When ScYAlN3 (scandium yttrium aluminum nitride) (P3m1) is calculated with GGA-PBEsol, the unit cell volume is 67.37 Å³ and the number of atoms in the cell is 6.
When SrGaTaO5 (C2/c) is calculated with HSE, the cell volume (32 atoms) is 438.7 Å³.
When antiperovskite OSnSr3 is calculated with r2SCAN+rVV10, the conventional cell volume is 134.4 Å³ and the number of formula units Z is 1.
We ran PET-OMat-S (machine-learned potential) on SnGeSi (Imm2) (remark: doubtful) and found that its unit-cell volume is 128.4 Å³ and its number of formula units Z is 2.
When Sr3CdO4 (strontium cadmium oxide) (Cmmm) is calculated with r²SCAN, the conventional cell volume is 256.6 Å³ and the number of formula units Z is 2.
We ran GGA-PBEsol on tetragonal perovskite BaO3Ti and found that its unit-cell volume (5 atoms) is 63.85 Å³.
We ran SevenNet-0 (machine-learned potential) on the Li-Lu-Pt compound LiLu2Pt (Fm-3m) and found that its conventional cell volume is 326.9 Å³, its number of formula units Z is 4 and its volume per atom is 20.43 Å³.
When La3RhAl3Ge2 (P-62m) is calculated with GGA-PBEsol, the volume of the unit cell (9 atoms) is 195.8 Å³.
When Sr3Bi2Co2O9 (strontium bismuth cobalt oxide) (C2) is calculated with r2SCAN+U, the unit-cell volume (Z = 4) is 955.5 Å³ and the volume per atom is 14.93 Å³.
We ran MACE-MPA-0 (machine-learned potential) on wurtzite InAs (P63mc) and found that its volume of the conventional unit cell (Z = 2) is 118.9 Å³.
We ran HSE on VF2 (vanadium fluoride) (Pbcn) and found that its volume of the unit cell is 148.2 Å³ and its number of formula units Z is 4.
We ran MACE-MPA-0 (machine-learned potential) on Sc2BiGaO (scandium bismuth gallium oxide) (P4/mmm) and found that its unit-cell volume is 96.72 Å³ and its number of formula units Z is 1.